Simulation summary

DFT-r2SCAN gives a neutral O vacancy defect (Va_O) in YVO2(SeO3)2 (Aem2, #39) (site 4c at 0.47 0.25 0.47, O-rich) (remark: Another defect let the crystal relax to a form that is 11 meV per atom lower, so the crystal is unstable at 0 K, and these numbers are for the undistorted form) a formation energy of the unrelaxed defect of 4.10 eV and a total moment difference (final − initial) of 2 Bohr magnetons. DFT-r2SCAN predicts that a (010)-oriented surface of Li4Ca3Ge2N6 (C2/m, #12) has a surface IP of 3.3 eV. DFT-r2SCAN gives Eu3Pt2 (R-3, #148) a total magnetic moment per atom of 4.3 μ_B/atom. DFT-r2SCAN gives Na4Li2GeSbS2 (I4/mmm, #139) a reflectivity difference ΔR between polarisations at λ = 633 nm of 57 points. r²SCAN+U+rVV10 shifted to the HSE06 gap gives KCoMnCl5 (C2/c, #15) a static index of refraction (electronic only) of 1.72, an electronic dielectric constant of 2.96, a refractive index at 589 nm of 1.75, a birefringence Δn at long wavelengths of 0.028, a Δn at 589 nm of 0.031 and an Abbe's number of 36. r²SCAN+U+rVV10 predicts that Tl2MnBr4Cl2 (I4/mmm, #139) (remark: has imaginary modes) has a largest imaginary phonon frequency of -13 cm⁻¹. DFT-r2SCAN predicts that ordered Cd0.2Hg0.8S0.6Te0.4 (R3m, #160) has a formation energy from the elements of -0.2 eV per atom. DFT-HSE06 gives a C–Sr defect pair (C_O–Sr_Hf) in monoclinic hafnium oxide (P21/c, #14) (remark: C_O–Sr_Hf(+4) may not be converged) a (2+/4+) thermodynamic transition level above the valence band edge of 2.40 eV and a (2+/4+) thermodynamic transition level below the conduction band edge of 3.29 eV. r²SCAN with spin–orbit coupling gives CuZnGaSe3 (Cm) (remark: The undoped crystal's own electrons and holes change the coefficient by 10 μV/K or more up to 10¹⁸ per cm³ at 600 K and up to 10¹⁹ at 900 K, and the second set's often at heavier doping and lower temperature too. Those values, of which some even have their sign reversed, hang on the gap, and on giving electrons and holes the same relaxation time. r2SCAN usually makes a gap too narrow. HSE06 gives these bands a gap of 1.17 eV) an electrical conductivity per relaxation time σ/τ of the undoped material at 300 K of 0.00056 ×10¹⁸ per Ω m s, an electrical conductivity per relaxation time σ/τ of the undoped material at 600 K of 0.086 ×10¹⁸ per Ω m s and an electrical conductivity per relaxation time σ/τ of the undoped material at 900 K of 0.53 ×10¹⁸ per Ω m s. r²SCAN+rVV10 gives Al2Te5 (I4/m, #87) an Al-projected ⟨ω_ph⟩ of 271 cm⁻¹ and a Te-projected ⟨ω_ph⟩ of 98 cm⁻¹. r²SCAN with spin–orbit coupling gives Ti4NbCo5 (P4/mmm, #123) a spin magnetization μ₀M of 0.47 T. DFT-r2SCAN predicts that Ti5Nb3 (Pmm2) has a largest sphere-integrated spin magnetic moment of 0.92 Bohr magnetons and a ΔE (lowest non-altermagnetic order minus lowest altermagnetic order) of -53 meV per magnetic atom. DFT-PBEsol gives Li2PbSSe2 (Cmc21) a formation energy from the elements of -0.7 eV per atom. optB88-vdW gives ordered PtTeSe2.5S1.5 (P1, #1) (remark: doubtful: it includes the strain energy of another functional's geometry) an alloy formation enthalpy from the C2/m parent compounds PtTeSe4 and PtTeS4 of 2.271 meV atom⁻¹. r²SCAN+U gives Mn8O13F3 (Pm, #6) a largest sphere-integrated spin magnetic moment of 3.30 Bohr magnetons. r²SCAN+rVV10 predicts that Cu2ZnGeTe4 (I-42m, #121) has a modulus of rigidity of 26 GPa and a Young's modulus of 69 GPa. B3LYP predicts that ordered Ga0.2Al0.8P0.4As0.6 (I-4m2, #119) has a computed direct band gap of 2.794 eV. r²SCAN+rVV10 gives KCaBiCl6 (P-31c) a V/N of 31 A^3/atom. r²SCAN+rVV10 gives zinc selenite (C2/m, #12) a hole density-of-states effective mass of 3.2 m_e, a 300 K effective density of valence-band states N_V of 1.4e+20 per cm³ and a VB1–VB2 splitting of 0.54 eV. r²SCAN+rVV10 and r²SCAN predicts that BaYAgTe2Se (Cmcm) has a Frohlich constant for electrons of 1.27, an E_b (electron polaron) of 26 meV, an electron-polaron mass m_pol of 0.65 m_e, a hole polaron coupling constant (Froehlich alpha) of 1.14, a hole polaron binding energy of 24 meV and a h⁺ polaron eff. mass of 0.47 m_e. r²SCAN with HSE06 band edges gives Ga replacing Ge (Ga_Ge) in Al2Ge2O7 (C2/c, #15) (in the growth that favours it most) a defect formation energy with E_F halfway between the VBM and CBM of 0.93 eV. DFT-r2SCAN gives a N–S defect pair (N_O–S_O) in β-gallium oxide (remark: N_O–S_O(+5) may not be converged; the host may rearrange around N_O–S_O(+5)) a (3+/5+) thermodynamic transition level above the valence band edge of 0.03 eV. r²SCAN with spin–orbit coupling predicts that Ta5Mn6Al (Immm) has a spin magnetization μ₀M of 0.12 T. r²SCAN with HSE06 band edges predicts that N replacing O (N_O) in Pb3ZrTi2O9 (Cm, #8) (site 4b at 0.2 0.25 -0.03, in the growth that favours it most) has a defect formation energy with E_F halfway between the VBM and CBM of 2.52 eV.